Computed values

* amorphous W70Si30: r2SCAN (remark: a learned potential made the glass; this method failed its lab check) thermal conductivity at 600 K 9.07 W/(m·K)
* amorphous Zr-Ni-Mo (22 at.% Ni and 6 at.% Mo, balance Zr): r2SCAN (remark: a learned potential made the glass; this method failed its lab check) thermal conductivity at 600 K 10.4 W/(m·K)
* amorphous Ni-B-Mo (23 at.% B and 21 at.% Mo, balance Ni): r2SCAN (remark: a learned potential made the glass; this method failed its lab check) thermal conductivity at 100 K 2.28 W/(m·K), thermal conductivity at 150 K 3.28 W/(m·K), thermal conductivity at 200 K 4.20 W/(m·K), thermal conductivity at 250 K 5.10 W/(m·K), thermal conductivity at 400 K 7.76 W/(m·K), thermal conductivity at 500 K 9.53 W/(m·K)